Calculated properties

monoclinic PtIn2 [C2/m, No. 12]
functional: r²SCAN
energy above hull (E_hull): 105 meV atom⁻¹
crystal binding energy relative to isolated atoms: 4.00 eV/atom
total DOS at the Fermi energy: 0.33 per eV per atom
Sommerfeld parameter γ from the bare DOS at EF: 2.31 mJ/(mol K²)
mass density: 11.25 g/cm3
formation energy E_f calculated with spin–orbit coupling (SOC): -0.481 eV/atom
observed: PtIn2 (damiaoite, Fm-3m): density 10.94 g/cm³ (given as specific gravity)

tetragonal MgZrIr2 [P4/mmm, No. 123]
functional: r²SCAN
energy above hull (E_hull): 42 meV atom⁻¹
crystal binding energy relative to isolated atoms: 6.21 eV/atom
total DOS at the Fermi energy: 0.29 per eV per atom
Sommerfeld parameter γ from the bare DOS at EF: 2.76 mJ/(mol K²)
mass density: 12.68 g/cm3
formation energy E_f calculated with spin–orbit coupling (SOC): -0.778 eV/atom

La6AgAu5 [Immm]
functional: r²SCAN
energy above hull (E_hull): 50 meV atom⁻¹
crystal binding energy relative to isolated atoms: 4.38 eV/atom
total DOS at the Fermi energy: 0.79 per eV per atom
Sommerfeld parameter γ from the bare DOS at EF: 22.3 mJ/(mol K²)
mass density: 9.88 g/cm3
formation energy E_f calculated with spin–orbit coupling (SOC): -0.761 eV/atom

rhombohedral CeDyN2 [R-3m, No. 166]
functional: r²SCAN
energy above hull (E_hull): 14 meV atom⁻¹
total DOS at the Fermi energy: 0.50 per eV per atom
Sommerfeld parameter γ from the bare DOS at EF: 4.68 mJ/(mol K²)
mass density: 8.88 g/cm3
total magnetization excluding the 4f moments of dysprosium: 0.00 μB per formula unit

rhombohedral Ba2Zn3 [R-3m, No. 166]
functional: r²SCAN
energy above hull (E_hull): 99 meV atom⁻¹
crystal binding energy relative to isolated atoms: 1.81 eV/atom
total DOS at the Fermi energy: 0.85 per eV per atom
Sommerfeld parameter γ from the bare DOS at EF: 10.05 mJ/(mol K²)
mass density: 4.67 g/cm3

tetragonal Sr3Ca12Zn [P4/mmm, No. 123]
functional: r²SCAN
energy above hull (E_hull): 64 meV atom⁻¹
crystal binding energy relative to isolated atoms: 1.96 eV/atom
total DOS at the Fermi energy: 1.20 per eV per atom
Sommerfeld parameter γ from the bare DOS at EF: 45.1 mJ/(mol K²)
mass density: 1.97 g/cm3

orthorhombic CaYPdZn [Amm2, No. 38]
functional: r²SCAN
energy above hull (E_hull): 48 meV atom⁻¹
crystal binding energy relative to isolated atoms: 3.50 eV/atom
total DOS at the Fermi energy: 0.65 per eV per atom
Sommerfeld parameter γ from the bare DOS at EF: 6.12 mJ/(mol K²)
mass density: 5.28 g/cm3

Y4Ru7Ge6 [Im-3m]
functional: r²SCAN
energy above hull (E_hull): 51 meV atom⁻¹
crystal binding energy relative to isolated atoms: 5.58 eV/atom
total DOS at the Fermi energy: 0.60 per eV per atom
Sommerfeld parameter γ from the bare DOS at EF: 24.1 mJ/(mol K²)
mass density: 8.60 g/cm3

hexagonal Pt2InBi [P-6m2, No. 187]
functional: r²SCAN
energy above hull (E_hull): 10 meV atom⁻¹
crystal binding energy relative to isolated atoms: 4.47 eV/atom
total DOS at the Fermi energy: 0.40 per eV per atom
Sommerfeld parameter γ from the bare DOS at EF: 3.80 mJ/(mol K²)
mass density: 13.75 g/cm3
formation energy E_f calculated with spin–orbit coupling (SOC): -0.374 eV/atom

tetragonal SrPtIn5 [P4/mmm, No. 123]
functional: r²SCAN
energy above hull (E_hull): 43 meV atom⁻¹
crystal binding energy relative to isolated atoms: 3.28 eV/atom
total DOS at the Fermi energy: 0.33 per eV per atom
Sommerfeld parameter γ from the bare DOS at EF: 5.46 mJ/(mol K²)
mass density: 8.18 g/cm3
formation energy E_f calculated with spin–orbit coupling (SOC): -0.491 eV/atom

TiTa [P21/m]
functional: r²SCAN
energy above hull (E_hull): 57 meV atom⁻¹
crystal binding energy relative to isolated atoms: 6.27 eV/atom
total DOS at the Fermi energy: 1.10 per eV per atom
Sommerfeld parameter γ from the bare DOS at EF: 5.20 mJ/(mol K²)
mass density: 10.78 g/cm3
formation energy E_f calculated with spin–orbit coupling (SOC): 0.048 eV/atom

hexagonal Zr6AlP2 [P-62m, No. 189]
functional: r²SCAN
energy above hull (E_hull): 68 meV atom⁻¹
crystal binding energy relative to isolated atoms: 5.82 eV/atom
total DOS at the Fermi energy: 0.27 per eV per atom
Sommerfeld parameter γ from the bare DOS at EF: 5.76 mJ/(mol K²)
mass density: 6.00 g/cm3

Y4CoAg [C2/c]
functional: r²SCAN
energy above hull (E_hull): 32 meV atom⁻¹
crystal binding energy relative to isolated atoms: 4.13 eV/atom
total DOS at the Fermi energy: 0.75 per eV per atom
Sommerfeld parameter γ from the bare DOS at EF: 10.56 mJ/(mol K²)
mass density: 5.54 g/cm3

tetragonal Sr2MgZn3Ga4 [P-4m2, No. 115]
functional: r²SCAN
energy above hull (E_hull): 39 meV atom⁻¹
crystal binding energy relative to isolated atoms: 2.49 eV/atom
total DOS at the Fermi energy: 0.40 per eV per atom
Sommerfeld parameter γ from the bare DOS at EF: 9.5 mJ/(mol K²)
mass density: 5.33 g/cm3

orthorhombic Na3Sr2YbBi3 [Amm2, No. 38]
functional: r2SCAN+rVV10
energy above hull (E_hull): 17 meV atom⁻¹
crystal binding energy relative to isolated atoms: 2.77 eV/atom
total DOS at the Fermi energy: 0.09 per eV per atom
Sommerfeld parameter γ from the bare DOS at EF: 1.89 mJ/(mol K²)
mass density: 6.08 g/cm3
formation energy E_f calculated with spin–orbit coupling (SOC): -0.830 eV/atom

hexagonal Pd3AgAu3 [P63/m, No. 176]
functional: r²SCAN
energy above hull (E_hull): 37 meV atom⁻¹
crystal binding energy relative to isolated atoms: 3.71 eV/atom
total DOS at the Fermi energy: 0.35 per eV per atom
Sommerfeld parameter γ from the bare DOS at EF: 5.81 mJ/(mol K²)
mass density: 14.75 g/cm3
formation energy E_f calculated with spin–orbit coupling (SOC): -0.086 eV/atom

tetragonal YNi2Ge2 [P4/nmm, No. 129]
functional: r²SCAN
energy above hull (E_hull): 6 meV atom⁻¹
crystal binding energy relative to isolated atoms: 4.95 eV/atom
total DOS at the Fermi energy: 0.53 per eV per atom
Sommerfeld parameter γ from the bare DOS at EF: 6.25 mJ/(mol K²)
mass density: 7.42 g/cm3

monoclinic K3NpV2S6 [C2/m, No. 12]
functional: r²SCAN
energy above hull (E_hull): 22 meV atom⁻¹
crystal binding energy relative to isolated atoms: 4.39 eV/atom
total DOS at the Fermi energy: 0.57 per eV per atom
Sommerfeld parameter γ from the bare DOS at EF: 16.2 mJ/(mol K²)
mass density: 3.95 g/cm3
formation energy E_f calculated with spin–orbit coupling (SOC): -1.550 eV/atom

half-Heusler MgAuSn [F-43m]
functional: r²SCAN
energy above hull (E_hull): 0.0 meV atom⁻¹
crystal binding energy relative to isolated atoms: 3.27 eV/atom
total DOS at the Fermi energy: 0.33 per eV per atom
Sommerfeld parameter γ from the bare DOS at EF: 2.34 mJ/(mol K²)
mass density: 8.46 g/cm3
formation energy E_f calculated with spin–orbit coupling (SOC): -0.496 eV/atom

monoclinic AmS2 [P21/c, No. 14]
functional: r²SCAN
energy above hull (E_hull): 2 meV atom⁻¹
crystal binding energy relative to isolated atoms: 4.41 eV/atom
total DOS at the Fermi energy: 0.89 per eV per atom
Sommerfeld parameter γ from the bare DOS at EF: 6.27 mJ/(mol K²)
mass density: 7.98 g/cm3
formation energy E_f calculated with spin–orbit coupling (SOC): -1.720 eV/atom

monoclinic CaAu11Ga [C2/m, No. 12]
functional: r²SCAN
energy above hull (E_hull): 19 meV atom⁻¹
crystal binding energy relative to isolated atoms: 3.50 eV/atom
total DOS at the Fermi energy: 0.26 per eV per atom
Sommerfeld parameter γ from the bare DOS at EF: 7.9 mJ/(mol K²)
mass density: 15.42 g/cm3
formation energy E_f calculated with spin–orbit coupling (SOC): -0.228 eV/atom

monoclinic Na2MnI5 [Cm, No. 8]
functional: r2SCAN+U+rVV10
energy above hull (E_hull): 124 meV atom⁻¹
total DOS at the Fermi energy: 0.19 per eV per atom
Sommerfeld parameter γ from the bare DOS at EF: 3.60 mJ/(mol K²)
mass density: 4.08 g/cm3
formation energy E_f calculated with spin–orbit coupling (SOC): -0.921 eV/atom

tetragonal La2Pd3GaAs4 [P-4m2, No. 115]
functional: r²SCAN
energy above hull (E_hull): 133 meV atom⁻¹
crystal binding energy relative to isolated atoms: 4.35 eV/atom
total DOS at the Fermi energy: 0.47 per eV per atom
Sommerfeld parameter γ from the bare DOS at EF: 11.1 mJ/(mol K²)
mass density: 7.95 g/cm3

tetragonal Ti3Mn2Fe [P4/mmm, No. 123]
functional: r²SCAN
energy above hull (E_hull): 5 meV atom⁻¹
crystal binding energy relative to isolated atoms: 4.35 eV/atom
total DOS at the Fermi energy: 0.71 per eV per atom
Sommerfeld parameter γ from the bare DOS at EF: 10.02 mJ/(mol K²)
mass density: 6.31 g/cm3

tetragonal Y5Ge3 [I4/mcm, No. 140]
functional: r²SCAN
energy above hull (E_hull): 81 meV atom⁻¹
crystal binding energy relative to isolated atoms: 4.88 eV/atom
total DOS at the Fermi energy: 0.66 per eV per atom
Sommerfeld parameter γ from the bare DOS at EF: 12.48 mJ/(mol K²)
mass density: 5.46 g/cm3
observed: Y5Ge3 (Mn5Si3 type, P63/mcm): density 5.57 g/cm³ (X-ray diffraction)

Cr9FeB6 [I4/m]
functional: r²SCAN
energy above hull (E_hull): 42 meV atom⁻¹
crystal binding energy relative to isolated atoms: 4.85 eV/atom
total DOS at the Fermi energy: 0.58 per eV per atom
Sommerfeld parameter γ from the bare DOS at EF: 21.9 mJ/(mol K²)
mass density: 6.71 g/cm3

BaSr3Ir2 [C2/m]
functional: r2SCAN+rVV10
energy above hull (E_hull): 36 meV atom⁻¹
crystal binding energy relative to isolated atoms: 4.06 eV/atom
total DOS at the Fermi energy: 0.66 per eV per atom
Sommerfeld parameter γ from the bare DOS at EF: 9.36 mJ/(mol K²)
mass density: 5.67 g/cm3
formation energy E_f calculated with spin–orbit coupling (SOC): -0.182 eV/atom

orthorhombic Sr4Ca3 [Immm, No. 71]
functional: r²SCAN
energy above hull (E_hull): 10 meV atom⁻¹
crystal binding energy relative to isolated atoms: 1.92 eV/atom
total DOS at the Fermi energy: 0.44 per eV per atom
Sommerfeld parameter γ from the bare DOS at EF: 7.28 mJ/(mol K²)
mass density: 2.23 g/cm3

tetragonal Zr12AgAl3 [P4/mmm, No. 123]
functional: r²SCAN
energy above hull (E_hull): 26 meV atom⁻¹
crystal binding energy relative to isolated atoms: 5.35 eV/atom
total DOS at the Fermi energy: 0.91 per eV per atom
Sommerfeld parameter γ from the bare DOS at EF: 34.2 mJ/(mol K²)
mass density: 6.33 g/cm3

Ca8NiIn2 [C2/m]
functional: r²SCAN
energy above hull (E_hull): 61 meV atom⁻¹
crystal binding energy relative to isolated atoms: 2.62 eV/atom
total DOS at the Fermi energy: 0.65 per eV per atom
Sommerfeld parameter γ from the bare DOS at EF: 16.7 mJ/(mol K²)
mass density: 2.92 g/cm3

orthorhombic MgPd4Pt [Cmmm, No. 65]
functional: r²SCAN
energy above hull (E_hull): 3 meV atom⁻¹
crystal binding energy relative to isolated atoms: 4.33 eV/atom
total DOS at the Fermi energy: 1.06 per eV per atom
Sommerfeld parameter γ from the bare DOS at EF: 15.00 mJ/(mol K²)
mass density: 11.86 g/cm3
formation energy E_f calculated with spin–orbit coupling (SOC): -0.359 eV/atom

rhombohedral IrPt2Ag [R-3m, No. 166]
functional: r²SCAN
energy above hull (E_hull): 92 meV atom⁻¹
crystal binding energy relative to isolated atoms: 5.29 eV/atom
total DOS at the Fermi energy: 0.78 per eV per atom
Sommerfeld parameter γ from the bare DOS at EF: 7.32 mJ/(mol K²)
mass density: 18.64 g/cm3
formation energy E_f calculated with spin–orbit coupling (SOC): 0.051 eV/atom